Gd-Ir-Sn compound GdIr4Sn12 (Im-3, cubic) by PBE+U (remark: another spin order may be lower) → total magnetic moment per formula unit 7.12 μB
sodium hafnium nitride (NaHf2N3) (Immm, orthorhombic) by PBEsol → total magnetic moment per formula unit 0.00 μB
CsGeAs3O6 (R3) by r2SCAN → total magnetic moment per formula unit 0.00 μB
thallium indium bromide (TlInBr2) (R-3m, rhombohedral) by r2SCAN+rVV10 → total magnetic moment per formula unit 0.00 μB
Hf7B10N2 (R-3m, rhombohedral) by r2SCAN → total magnetic moment per formula unit 0.00 μB
InI2 (Pnna) by r2SCANh → total magnetic moment per formula unit 0.00 μB
GaSrAsO (P63mc, hexagonal) by HSE06 → total magnetic moment per formula unit 0.00 μB
cerium iridium boride (CeIr6B5) (P-6, hexagonal) by r2SCAN → total magnetic moment per formula unit 0.94 μB
ZnBa3ON2 (P4/mmm, tetragonal) by r2SCAN+rVV10 → total magnetic moment per formula unit 0.00 μB
niobium vanadium sulfide (Nb2VS6) (Cm, monoclinic) by vdW-DF2 (remark: another spin order may be lower) → total magnetic moment per formula unit 2.64 μB
cesium beryllium oxide (Cs2Be2O3) (R-3m, rhombohedral) by r2SCAN+rVV10 → total magnetic moment per formula unit 0.00 μB
Y-Ag compound Y3Ag (Pnma, orthorhombic) by r2SCAN → total magnetic moment per formula unit 0.00 μB